We ran DFT (r2SCAN) on Hf4Cr3Cs2Si3O24 in C2, No. 5 and found that its modulus of elasticity in shear is 41 GPa and its E-modulus is 107 GPa.

When a complex of a titanium atom occupying a gallium lattice site and the gallium vacancy (TiGa–VGa) in β-gallium(III) oxide in C2/m, No. 12 is calculated with hybrid DFT (HSE06) (remark: v_Ga can rearrange into a lower defect), the association energy (E_F at the CBM, positive means attraction) is 1.00 eV and the association energy (neutral pair from neutral constituents, positive means attraction) is 2.99 eV.

We ran DFT (r2SCAN) on Pb3CdTe4 in Pmmm and found that its ρ is 7.784 g/cm3, its avg. NN distance r_NN is 3.160 Å, its a is 4.532 Å, its b lattice parameter is 6.453 Å, its lattice constant c is 9.077 Å and its mean Te–neighbor distance (6 nearest neighbors) is 3.215 Å.

When the FeNbGe (011) surface in Amm2, No. 38 (top layer Fe, then Ge) is calculated with DFT (r2SCAN), the work function φ is 4.26 eV.

When ZnCaK2F6 in Fm-3m, No. 225 is calculated with PET-MAD-S 1.6 (machine-learned potential), the bulk modulus B_0 is 66 GPa.

We ran DFT-PBEsol on Cu2KRbC4 in Pmmm, No. 47 (2/2 SL) and found that its atomic volume is 23.3 Å^3/atom.

We ran r2SCAN with HSE06 band edges on Ge vacancy in CaMgGe2O6 in C2/c (in the growth that favours it most) and found that its defect formation energy of the -4 charge state for E_F at the valence band edge is 17.71 eV.

When Ag3RbCs2P2 in R-3m, No. 166 is calculated with r2SCAN+rVV10 shifted to the HSE06 gap, the n_o(589 nm) is 3.14 and the RI at 589 nm (along c) is 2.90.

When CaPN in P21/m, No. 11 is calculated with DFT (LDA) (remark: without LO-TO splitting), the ω_max(Γ) is 952 cm-1.

We ran DFT (r2SCAN) on BaPd2As2 in P4/mmm and found that its SC transition temperature (mu star = 0.10) is 0.61 K and its SC transition temperature (mu star = 0.16) is 0.12 K.

When B20 AlPd is calculated with HSEsol, the calculated band gap is 0.00 eV.

We ran r2SCAN+rVV10 on I-phase copper(I) tetrathiomolybdate and found that its convex hull distance ΔE_hull is 69 meV per atom, its E_coh per atom is 4.32 eV/atom and its ρ is 4.02 g/cm3.